First-principles data

When 1T-Gd2CBr2 is calculated with r2SCAN+rVV10, the electron effective mass for density of states calculations is 0.84 m0, the effective density of states for electrons at T = 300 K is 1.9e+19 per cm³, the energy separation to the next conduction band of the same spin is 3.54 eV, the energy offset to the CBM of the other spin channel is 0.73 eV, the effective hole mass is 1.3 m0 and the DOS effective mass m*_DOS (holes) is 2.5 m0.

We ran r²SCAN on La3Ir7Pd2 in #166 and found that its elastic stiffness constant C11 is 279 GPa, its elastic stiffness constant C12 is 179 GPa, its elastic stiffness constant C13 is 128 GPa, its elastic stiffness constant C33 is 305 GPa, its elastic stiffness constant C44 is 57.2 GPa and its elastic stiffness constant C14 is 16.8 GPa.

We ran r²SCAN on the (10-11) face of HoCd2 in #191 (top layer Cd, then Ho) and found that its Cd surface-atom displacement along the outward normal, referenced to the slab center is -0.18 Å.

We ran r2SCAN with HSE06 band edges on a vacancy on the Sr sublattice (V_{Sr}) in BaSr2MgSi2O8 in #164 (under the most favorable growth conditions for the defect) (remark: further charges may be stable) and found that its formation energy in the -1 charge state with the Fermi level at the valence band maximum is 4.23 eV and its formation energy in the -2 charge state with the Fermi level at the valence band maximum is 5.91 eV.